Simulation summary

We ran PET-MAD-S 1.6 (machine-learned potential) on Fr$_{2}$KGaCl$_{6}$ (Fm-3m) and found that its volume of the conventional unit cell is 1233 Å³ and its number of formula units Z is 4. When TiVO$_{3}$ (R3c) is calculated with r2SCAN+U+rVV10, the unit-cell volume (hexagonal axes) is 309.6 Å³ and the number of atoms in the cell is 30. We ran r2SCAN meta-GGA on BaW$_{6}$Br$_{11}$Cl$_{3}$ (R3) and found that its unit cell volume (hexagonal axes, 63 atoms) is 2021 Å³. We ran r2SCAN meta-GGA on Sr5Si2N6 (P212121) and found that its unit-cell volume (52 atoms) is 850.7 Å³. When ordered Mg$_{0.5}$Cd$_{0.5}$Zn$_{2}$P$_{2}$ (C2/m) is calculated with PET-OMat-S (machine-learned potential), the conventional cell volume is 364.5 Å³ and the number of atoms in the cell is 20. We ran DFT (PBEsol) on TaW2Co12 (I4/m) and found that its conventional cell volume is 337.4 Å³ and its number of atoms in the cell is 30. We ran GFN1-xTB (tight binding) on GaAl$_{2}$P$_{2}$As (I-4m2) and found that its cell volume is 261.5 Å³ and its number of atoms in the cell is 12. We ran r2SCAN meta-GGA on Y$_{3}$GaO$_{6}$ (R3) and found that its volume of the unit cell (hexagonal axes) is 393.5 Å³ and its number of atoms in the cell is 30. When A15 Cr$_{3}$Ga is calculated with revTPSS, the unit cell volume is 93.76 Å³ and the number of formula units Z is 2. We ran r2SCAN meta-GGA on LaIr$_{2}$P$_{2}$ (P4/nmm) and found that its unit cell volume is 170.1 Å³ and its number of formula units Z is 2. When CuS$_{2}$ (R-3m) is calculated with r2SCAN meta-GGA, the unit cell volume (hexagonal axes) is 154.5 Å³, the number of atoms in the cell is 9 and the volume per atom is 17.17 Å³. When HgIn$_{4}$As$_{4}$Se (R3m) is calculated with PET-MAD-S 1.6 (machine-learned potential), the conventional cell volume (hexagonal axes) is 859.2 Å³ and the number of atoms in the cell is 30.